Simulation summary

DFT-HSE06 gives the Ag3Ga2(0001) surface in R-3, #148 (10.7 Å thin film) a calculated band gap of 0.00 eV.

r²SCAN with HSE06 band edges predicts that interstitial Sr in strontium metasilicate in Pm-3m, #221 (under the most favorable growth conditions for the defect) (remark: further charges may be stable) has a formation energy with Fermi level at valence band top (charge +2) of 7.26 eV.

r²SCAN and r²SCAN+rVV10 gives TeSe5 in C2, #5 an electronic permittivity of 12.9, an ionic permittivity of 2.30, a refractive index of 3.59, a birefringence of 0.800, a reflectance below the gap of 0.318 and an electronic polarisability of 31.9 Å³ per formula unit.

DFT (LDA) gives Ti2W in I4/mmm (+1.5% biaxial strain in the (001) plane) a density of states within about 0.2 eV of the Fermi level of 1.785 states/eV per atom and a mean Fermi velocity of 2.504 10⁵ m/s.

r²SCAN+U predicts that Cu3MgMn4O12 in Im-3, #204 has a formation energy of -1.61 eV per atom.

r²SCAN with HSE06 band edges gives Al incorporated on the Mg sublattice in MgSiAsP in I212121, #24 a transition level above valence band (+1/0) of 1.85 eV and a transition level below conduction band (+1/0) of 0.04 eV.

DFT-r2SCAN predicts that YScInGa in F-43m has a permittivity at 633 nm (ε1) of -0.94 and a permittivity at 633 nm (ε2) of 26.

r²SCAN + spin-orbit coupling gives Hf2Fe in I4/mcm a magnetic anisotropy constant of -1.19 MJ/m³ and a magnetic anisotropy energy of -0.40 meV per magnetic atom.

M08-HX gives ordered LiIn0.5Al0.5Se0.5S1.5 in P1, #1 ((001) plane strained biaxially by +1.6%) a calculated band gap of 5.92 eV.

PET-OMAD-S (machine-learned potential) predicts that RuGe in Pm-3m, #221 has a bulk modulus of 217 GPa.

HSE06 + spin-orbit coupling gives electrons in UB2O6 in C2/c (remark: The electrons are so heavy that they may hop rather than move in bands, which the calculation assumes) a Seebeck coefficient at 600 K (doping 1e+18 per cm³) of -952 μV/K, a Seebeck coefficient at 600 K (doping 1e+19 per cm³) of -754 μV/K, a Seebeck coefficient at 600 K (doping 1e+20 per cm³) of -555 μV/K and a Seebeck coefficient at 600 K (doping 1e+21 per cm³) of -356 μV/K.

DFT-HSE06 predicts that interstitial Th in beta-thorium tetrachloride (remark: From another starting structure this defect rearranged the whole cell, so a lower form exists, its energies are upper limits, and its levels may be wrong) has a transition level above valence band (+4/+3) of 2.43 eV, a transition level below conduction band (+4/+3) of 2.89 eV, a transition level above valence band (+3/+2) of 2.92 eV, a transition level below conduction band (+3/+2) of 2.40 eV, a transition level above valence band (+2/+1) of 4.17 eV and a transition level below conduction band (+2/+1) of 1.15 eV.